Simulation summary

formula  space group  system  theory  result
BKO4Ti  I-4  -  PBEsol  minimum optical phonon frequency ω_min at the Γ point (imaginary modes negative) 30.53 cm^-1; average high-frequency dielectric constant 3.202; orientationally averaged refractive index in the long-wavelength limit 1.790; optical anisotropy Δn (n_e − n_o) -0.006
As4IrNiRu2Sr2  C222  (010) plane strained biaxially by -1.2%  PBEsol  minimum optical phonon frequency ω_min at the Γ point (imaginary modes negative) 39.23 cm^-1
CsO8RbSe2Sr  R3m  -  PBEsol  minimum optical phonon frequency ω_min at the Γ point (imaginary modes negative) -57.55 cm^-1; average high-frequency dielectric constant 2.903; orientationally averaged refractive index in the long-wavelength limit 1.704; optical anisotropy Δn (n_e − n_o) -0.018
AlNbW6  P4/mmm  -  MACE-MPA-0 (machine-learned potential)  minimum optical phonon frequency ω_min at the Γ point (imaginary modes negative) 107.1 cm^-1
B19 PdTi  -  strained +2.25% in shear between [001] and [100]  PBEsol  minimum optical phonon frequency ω_min at the Γ point (imaginary modes negative) 78.30 cm^-1
Co2Mg2O5Zn  Imm2  -  MACE-MPA-0 (machine-learned potential)  minimum optical phonon frequency ω_min at the Γ point (imaginary modes negative) 91.84 cm^-1
Bi-I  -  -1.5% axial strain in the [1-100] direction  HSE12s  minimum optical phonon frequency ω_min at the Γ point (imaginary modes negative) 92.87 cm^-1
C2RhY  Amm2  uniaxial strain ∥ [010]: +2%, transverse dimensions constant  PET-MAD-S 1.6 (machine-learned potential)  minimum optical phonon frequency ω_min at the Γ point (imaginary modes negative) 159.3 cm^-1